Computed values

At the r2SCAN+rVV10 level, C15H16N2 (P-1) shows a me* (21° from a*) of 1.1 m₀, an electron effective mass along a direction 17° from [001] of 2.9 m₀ and an electron effective mass at 7° from the normal to the ac plane of 12 m₀.
At the r2SCAN+rVV10 level, CsTlCdBr4 (P21/m) shows an electron mass parallel to the b-axis of 0.98 m₀, an effective electron mass at 20° to the a direction of 1.4 m₀ and an electron effective mass me* at 7° to [101] of 2.4 m₀.
According to r2SCAN+rVV10, BiSbS3 (Pnma) has an electron mass parallel to the b-axis of 0.18 m₀, a me* along a of 0.50 m₀ and a me* along c of 2.4 m₀.
According to r2SCAN+rVV10, KGdPo2 (R-3m) has a me* in the ab plane of 0.68 m₀ and a me* along c of 1.3 m₀.
At the r2SCAN+rVV10 level, CH8N4O4S (P-1) shows an electron effective mass me* at 9° to [101] of 6.3 m₀, an electron effective mass me* at 6° to [10−1] of 10 m₀ and an electron effective mass m* parallel to the reciprocal axis b* of 34 m₀.
At the r2SCAN+rVV10 level, Hg3ZrSe2Cl6 (P-3m1) shows a me* in the ab plane of 0.91 m₀ and a me* along c of 1.9 m₀.
At the r2SCAN+rVV10 level, GaZrBr5 (C2/c) shows a me* along c of 0.50 m₀, an electron mass parallel to the b-axis of 3.4 m₀ and a me* (⊥ bc) of 15 m₀.
At the r2SCAN level, FrTaN2 (I-42d) shows a me* in the ab plane of 0.49 m₀ and a me* along c of 0.68 m₀.